DFT results

NiAgB2Cl8 in P-3m1, #164
functional: PBEsol+SOC
remark: another spin order may be lower
total magnetic moment per formula unit: 1.00 μB

Cs2SrCaI6 in P2_1/c, #14
functional: r²SCAN
total magnetic moment per formula unit: 0.00 μB

PtTi4Te8 in P-3m1, #164
functional: r²SCAN
total magnetic moment per formula unit: 0.00 μB

CuMgPtO4 in P2/m, #10
functional: r²SCAN+rVV10
total magnetic moment per formula unit: 0.00 μB

La2SnTe in R-3m, #166
functional: r²SCAN+rVV10
total magnetic moment per formula unit: 0.00 μB

FeIrCuZn in I-4m2, #119
functional: r²SCAN
total magnetic moment per formula unit: 0.00 μB

Ba3Cd2As4 in C2/m, #12
functional: r²SCAN
total magnetic moment per formula unit: 0.00 μB

Ti3Mn2Rh in P4/mmm
functional: r²SCAN
total magnetic moment per formula unit: 0.65 μB

Hf3Co8Au in R3m, #160
functional: r²SCAN
remark: another spin order may be lower
total magnetic moment per formula unit: 9.98 μB

NiCd2Zn3O6 in R3, #146
functional: HSE06
remark: another spin order may be lower
total magnetic moment per formula unit: 2.00 μB

Rb2Se5 in P2_12_12_1, #19
functional: r²SCAN+rVV10
total magnetic moment per formula unit: 0.00 μB

Ta2NbCo6Ga3 in Immm, #71
functional: HSE06
remark: another spin order may be lower
total magnetic moment per formula unit: 6.19 μB

MnIrZn4 in Immm, #71
functional: HSE06
remark: not the ground state
total magnetic moment per formula unit: 4.30 μB

TiCrN2 in P4/mmm, #123
functional: r²SCAN+rVV10
remark: other calculations of this phase find no net moment
total magnetic moment per formula unit: 2.52 μB

Zn3In2Te6 in R3, #146
functional: HSE06+D3
total magnetic moment per formula unit: 0.00 μB

cubic antiperovskite Li3OCl
functional: r²SCAN+rVV10
total magnetic moment per formula unit: 0.00 μB